Simulation summary

Q: What does r²SCAN+rVV10 with HSE06 band edges give for Hᵢ in Ca₃SrTe₄ (Cmmm) (in the growth that favours it most)?
A: The formation energy with Fermi level at valence band top (charge +1) is 1.10 eV and the formation energy with Fermi level at valence band top (charge -1) is 3.12 eV.

Task: estimate the r²SCAN with HSE06 band edges result for Te vacancy in OsTe2 (Pnnm) (in the growth that favours it most) (remark: further charges may be stable).
Answer: formation energy with Fermi level at valence band top (charge 0) 4.66 eV, formation energy with Fermi level at valence band top (charge -1) 4.68 eV and formation energy with Fermi level at valence band top (charge -2) 5.64 eV

Task: estimate the r²SCAN with HSE06 band edges result for B_C in Al₄CO₄ (Cmc2₁) (in the growth that favours it most) (remark: further charges may be stable).
Answer: formation energy with Fermi level at valence band top (charge +1) 1.47 eV, formation energy with Fermi level at valence band top (charge 0) 2.85 eV and formation energy with Fermi level at valence band top (charge -1) 5.68 eV

Q: What does r²SCAN with HSE06 band edges give for Al_Si in Cu₂MgS₃SeSi (Cm) (in the growth that favours it most)?
A: The formation energy with Fermi level at valence band top (charge 0) is 1.14 eV and the formation energy with Fermi level at valence band top (charge -1) is 1.31 eV.

Q: What does r²SCAN with HSE06 band edges give for Er substituting for Cu in enargite-type copper thiophosphate (lattice site 2a (0 0.15 0), growth environment most favourable for its incorporation)?
A: The formation energy with Fermi level at valence band top (charge +2) is 1.22 eV, the formation energy with Fermi level at valence band top (charge +1) is 2.41 eV, the formation energy with Fermi level at valence band top (charge 0) is 3.73 eV, the formation energy with Fermi level at valence band top (charge -1) is 5.88 eV and the formation energy with Fermi level at valence band top (charge -2) is 7.25 eV.

Q: What does r²SCAN with HSE06 band edges give for C_O in baddeleyite O₂Ti (site 4e at 0.05 0.74 0.54, in the growth that favours it most)?
A: The formation energy with Fermi level at valence band top (charge +4) is -4.83 eV, the formation energy with Fermi level at valence band top (charge +3) is -2.46 eV, the formation energy with Fermi level at valence band top (charge +1) is 2.50 eV, the formation energy with Fermi level at valence band top (charge 0) is 4.87 eV, the formation energy with Fermi level at valence band top (charge -1) is 7.57 eV and the formation energy with Fermi level at valence band top (charge -2) is 9.72 eV.

Task: estimate the r²SCAN with HSE06 band edges result for Al on C's site in rhombohedral Al4C3 (R-3m) (site 3a at 0 0 0, in the growth that favours it most) (remark: further charges may be stable).
Answer: formation energy with Fermi level at valence band top (charge +2) 3.11 eV, formation energy with Fermi level at valence band top (charge +1) 3.36 eV, formation energy with Fermi level at valence band top (charge 0) 4.14 eV and formation energy with Fermi level at valence band top (charge -1) 5.28 eV

Task: estimate the r²SCAN+rVV10 with HSE06 band edges result for Tb_Rb in Rb₂ScTbTe₄ (P2/m) (site 1e at 0.5 0.5 0, in the growth that favours it most).
Answer: formation energy with Fermi level at valence band top (charge +2) -0.65 eV and formation energy with Fermi level at valence band top (charge 0) 2.17 eV

Task: estimate the r²SCAN with HSE06 band edges result for Nd on Ag's site in AgScSe2 (P-3m1) (in the growth that favours it most) (remark: further charges may be stable).
Answer: formation energy with Fermi level at valence band top (charge +2) 0.14 eV, formation energy with Fermi level at valence band top (charge +1) 1.60 eV and formation energy with Fermi level at valence band top (charge 0) 3.10 eV

Q: What does r²SCAN with HSE06 band edges give for Cl on O's site in K2CdO2 (Pbcn) (in the growth that favours it most)?
A: The formation energy with Fermi level at valence band top (charge -1) is 5.52 eV.

Task: estimate the r²SCAN+rVV10 with HSE06 band edges result for Mg_Sn in alpha-SeSn (Pnma) (in the growth that favours it most).
Answer: formation energy with Fermi level at valence band top (charge 0) 0.92 eV

Task: estimate the r²SCAN with HSE06 band edges result for S_O in monoclinic HfO₂ (P2₁/c) (site 4e at 0.43 0.17 0.66, in the growth that favours it most) (remark: further charges may be stable).
Answer: formation energy with Fermi level at valence band top (charge +4) -4.40 eV, formation energy with Fermi level at valence band top (charge +3) -2.60 eV, formation energy with Fermi level at valence band top (charge +2) -1.65 eV, formation energy with Fermi level at valence band top (charge +1) 0.62 eV, formation energy with Fermi level at valence band top (charge 0) 2.17 eV and formation energy with Fermi level at valence band top (charge -1) 7.83 eV